First-principles data

ZnCo2O4 (Fd-3m) was studied in r2SCAN+U, where its vibrational entropy at 50 K equals 2.8 J/(mol K), its vibrational entropy at 100 K equals 16.1 J/(mol K), its vibrational entropy at 200 K equals 54.6 J/(mol K), its vibrational entropy at 298 K equals 95.2 J/(mol K), its vibrational entropy at 600 K equals 193.9 J/(mol K) and its vibrational entropy at 1000 K equals 277.2 J/(mol K). Sc2WO6 (P321) was studied in DFT (r2SCAN), where its vibrational entropy at 50 K equals 9.0 J/(mol K), its vibrational entropy at 100 K equals 35.1 J/(mol K), its vibrational entropy at 200 K equals 99.9 J/(mol K), its vibrational entropy at 298 K equals 159.3 J/(mol K), its vibrational entropy at 600 K equals 291.6 J/(mol K) and its vibrational entropy at 1000 K equals 400.5 J/(mol K).